Calculated properties

monoclinic Sc<sub>3</sub>AsOS (space group P2<sub>1</sub>/m, #11) / DFT (r2SCAN) / O 2p orbital occupancy per atom 4.9 / band center ε_2p − E<sub>F</sub> of occupied O states -6.20 eV / S 3p orbital occupancy per atom 4.8 / band center ε_3p − E<sub>F</sub> of occupied S states -5.38 eV
triclinic Zn<sub>3</sub>(HPO<sub>4</sub>)(SeO<sub>3</sub>)<sub>2</sub>·H<sub>2</sub>O (space group P-1, #2) / DFT (r2SCAN) / Se 4p orbital occupancy per atom 2.1 / occupied Se 4p band centre relative to the VBM -4.75 eV / O 2p orbital occupancy per atom 5.1 / occupied O 2p band centre relative to the VBM -3.11 eV